First-principles data

AlNb (No. 11)
functional: DFT (PBEsol)
unit cell volume: 65.79 Å³
number of atoms in the cell: 4
volume per atom: 16.45 Å³

Ga₂PAs (No. 156)
functional: PET-OMat-S (machine-learned potential)
unit cell volume: 89.25 Å³
number of formula units Z: 1

V₄Nb₄SnBa₇O₂₄ (No. 5)
functional: hybrid DFT (HSE06)
unit cell volume (Z = 2): 1050 Å³

Al₃CuTi (No. 107)
functional: optB88-vdW
unit cell volume: 151.4 Å³
number of atoms in the cell: 10

Ca₂P (No. 166)
functional: DFT (r2SCAN)
unit cell volume (hexagonal axes): 305.3 Å³
number of formula units Z: 3

NaCeCuTe3 (Cmcm)
functional: r2SCAN+rVV10
unit cell volume (Z = 4): 701.5 Å³

RbGaSbH (P3m1)
functional: DFT (PBEsol)
unit cell volume: 102.5 Å³
number of formula units Z: 1

AlGa₂In₂Sb₅ (No. 160)
functional: DFT-LDA
unit cell volume (hexagonal axes): 908.4 Å³
number of formula units Z: 3
volume per atom: 30.28 Å³

InSb (No. 36)
functional: DFT (r2SCAN)
unit cell volume (Z = 4): 281.8 Å³
volume per atom: 35.22 Å³

Ca₂P₂O₇ (No. 12)
functional: optB88-vdW+U
unit cell volume (22 atoms): 289.2 Å³

YRu2GeSi (I4mm)
functional: r2SCAN+SOC
unit cell volume (10 atoms): 170.7 Å³
volume per atom: 17.07 Å³

full-Heusler GaHfPd₂
functional: DFT (r2SCAN)
unit cell volume: 258.4 Å³
number of formula units Z: 4

MnCuNaSe₂ (No. 156)
functional: DFT (r2SCAN)
unit cell volume (5 atoms): 103.8 Å³

RuLiS₃ (No. 148)
functional: DFT (PBEsol)
unit cell volume (hexagonal axes): 494.3 Å³
number of atoms in the cell: 30

CuZn₃ (No. 194)
functional: DFT-LDA
unit cell volume: 100.5 Å³
number of atoms in the cell: 8

Ti₂Al₆Mg₆BaO₂₀ (No. 148)
functional: r2SCAN+U
unit cell volume (hexagonal axes, 105 atoms): 1044 Å³

MgSb₂Se₂S₂ (No. 186)
functional: r2SCAN+rVV10
unit cell volume (Z = 2): 335.4 Å³

BaAl2O4 (P6322)
functional: MACE-MPA-0 (machine-learned potential)
unit cell volume: 216.7 Å³
number of atoms in the cell: 14

CrMoPt6 (P-6m2)
functional: HISS
remark: doubtful: the cells may be in different spin or electronic states, so their differences needn't come from the stated change
unit cell volume (Z = 1): 119.8 Å³

Bi₃Pt₄La₄Sb (No. 215)
functional: MACE-MPA-0+D3(BJ) (machine-learned potential)
unit cell volume (12 atoms): 318.9 Å³

SnPtLu₂ (No. 225)
functional: DFT (PBE)
unit cell volume (Z = 4): 364.3 Å³

XeBr₂ (No. 139)
functional: r2SCAN+rVV10
unit cell volume (6 atoms): 269.3 Å³

Al₃TiC₃ (No. 194)
functional: DFT (PBEsol)
unit cell volume: 152.1 Å³
number of formula units Z: 2
volume per atom: 10.87 Å³

Ba₂Ca₂P₂O₁₁Se (No. 14)
functional: DFT (r2SCAN)
unit cell volume: 1178 Å³
number of formula units Z: 4